Simulation summary

TiTaSi [Fddd] by revTPSS → density ρ 9.14 g/cm³, D(EF) 0.69 per eV per atom
CaAgSi2 [P2_1/m] by r2SCAN → density ρ 4.21 g/cm³, cohesive energy (E_coh) 3.90 eV per atom, D(EF) 0.176 per eV per atom
CuZnMo2O8 [P1] by r²SCAN+U → density ρ 4.33 g/cm³, energy relative to the most stable decomposition products 17 meV/atom
BeAl2O4 [Fd-3m] by r2SCAN → density ρ 3.71 g/cm³, energy relative to the most stable decomposition products 50 meV/atom, cohesive energy (E_coh) 6.37 eV per atom [experimental value: BeAl2O4 (chrysoberyl, Pnma): density 3.72 g/cm³]
PtIrBr7 [C2/m] by r²SCAN+rVV10 → density ρ 6.50 g/cm³, energy relative to the most stable decomposition products 3 meV/atom, cohesive energy (E_coh) 3.02 eV per atom
KSc2W6Si6N18 [C2/m] by r2SCAN → density ρ 6.72 g/cm³, cohesive energy (E_coh) 6.31 eV per atom, D(EF) 0.17 per eV per atom
glassy Hf0.72Sr0.28O1.067N0.436 by r²SCAN+rVV10 (remark: a learned potential made the glass) → density ρ 8.04 g/cm³
glassy Si0.53Al0.47O0.864N0.601 by r²SCAN+rVV10 (remark: a learned potential made the glass) → density ρ 2.883 g/cm³, E 164.722 GPa, average cation coordination number 4.131, average bond distance 1.764 angstrom, formation energy relative to the pure elements -2.215 eV per atom
glassy Ge41As21Te22Se16 (at.%) by r²SCAN+rVV10 (remark: a learned potential made the glass) → density ρ 5.130 g/cm³, E 30.897 GPa, mean coordination 3.040, average bond distance 2.549 angstrom, formation energy relative to the pure elements 0.021 eV per atom
Bi4IrO9 [R-3c] by r2SCAN → density ρ 9.99 g/cm³, energy relative to the most stable decomposition products 59 meV/atom, cohesive energy (E_coh) 4.08 eV per atom
FrRbS [P-62m] by rev-vdW-DF2 → density ρ 5.01 g/cm³, energy relative to the most stable decomposition products 13 meV/atom
ordered Hf0.2Ti0.8S2 [C2/m] by r²SCAN+rVV10 → density ρ 3.833 g/cm³, mean distance to the closest neighbouring atom 2.425 angstrom, unit-cell edge length a 21.31 angstrom, cell parameter along the b axis 3.466 angstrom, cell parameter along the c axis 8.323 angstrom, conventional-cell β 103.3 degrees